Formula & Space group & Case & Theory & Remark & Defect formation enthalpy ΔH$_f$ [eV] \\
\hline
CdSb-type ZnAs & - & neutral vacant zinc site, under zinc-rich conditions & r2SCAN meta-GGA & - & 1.1 \\
NiZnSn & F-43m & neutral Sn vacancy, Sn-rich & r2SCAN meta-GGA & - & 2.7 \\
Li$_7$Zn$_8$N$_8$ & F-43m, no. 216 & neutral vacant nitrogen site, under nitrogen-rich conditions & r2SCAN meta-GGA & - & -0.1 \\
Sr$_3$Au$_8$Ge$_3$ & Pnnm, no. 58 & neutral vacant strontium site, 4g position, fractional coordinates 0.01, 0.3, 0, Sr-rich chemical potential & r2SCAN meta-GGA & - & 3.2 \\
Mg$_8$Bi & I4/mmm, no. 139 & neutral vacant bismuth site, supercell size: 72 atoms, chemical potential limit: Mg-rich & r2SCAN meta-GGA & - & 1.4 \\
Zr$_4$GeSi & P4/mcc, no. 124 & neutral interstitial krypton atom, vs. pure elements, 24 atoms/cell & r2SCAN+SOC & doubtful: it includes the strain energy of another functional's geometry & 9.2 \\
As10Te3 & R-3m & neutral As vacancy (site 1 of 5), 52-atom cell, As-rich & rVV10 & - & 1.4 \\
Ge3SiO8 & C2 & neutral Si-on-Ge antisite (site 1 of 2), 24-atom cell, from the pure elements & r2SCAN meta-GGA & - & -3.7 \\
Ca$_5$Mg & P-62m, no. 189 & neutral vacant magnesium site, supercell size: 36 atoms, chemical potential limit: Ca-rich & HSE06 hybrid DFT & doubtful: it includes the strain energy of another functional's geometry & 1.4 \\
BeAgVO$_4$ & I-4, no. 82 & neutral beryllium on the silver site, vs. pure elements, 35 atoms/cell & HSE06 hybrid DFT & doubtful: it includes the strain energy of another functional's geometry & -0.3 \\
La$_6$Ge$_2$AsTe$_3$ & P-1, no. 2 & neutral vacant lanthanum site (next to 2 As, 1 Ge and 3 Te), vs. pure elements, 36 atoms/cell & DFT (PBEsol) & - & 4.3 \\
Ti$_3$FeS$_6$ & P-31c, no. 163 & neutral iron on the titanium site (site 1 of 2), vs. pure elements, 40 atoms/cell & DFT (PBEsol) & - & 2.1 \\
In$_5$Al$_3$As$_6$Sb$_2$ & P1, no. 1 & neutral antimony on the indium site (site 5 of 5), vs. pure elements, 32 atoms/cell & r2SCAN+rVV10 & doubtful: it includes the strain energy of another functional's geometry & 2.1 \\
RuCu$_3$S$_4$ & I-42m, no. 121 & neutral copper on the ruthenium site, vs. pure elements, 32 atoms/cell & DFT (PBEsol) & - & 0.2 \\
MgLa$_2$FeO$_6$ & R-3, no. 148 & neutral oxygen self-interstitial, vs. pure elements, 40 atoms/cell & HSE06 hybrid DFT & doubtful: it includes the strain energy of another functional's geometry & 2.3 \\
MgNb$_2$Ir$_3$ & P4/mmm, no. 123 & neutral niobium on the magnesium site, vs. pure elements, 24 atoms/cell & DFT (PBEsol) & - & -0.4 \\